First-principles data

At the r2SCAN level, AgLiSe (P1, triclinic) shows a cell volume V of 355.5 Å³ and a number of formula units Z of 6.
At the r2SCAN level, CoFeRb$_{2}$S$_{4}$ (C2, monoclinic) shows a cell volume V of 428.2 Å³, a number of atoms in the cell of 16 and a volume per atom of 26.76 Å³.
According to PBEsol, LaAlGeH (P4/nmm) has a cell volume V of 138.6 Å³ and a number of atoms in the cell of 8.
At the rVV10 level, AsCdSe$_{3}$ (R$\bar{3}$, rhombohedral) shows a cell volume V (hexagonal axes, Z = 6) of 797.4 Å³.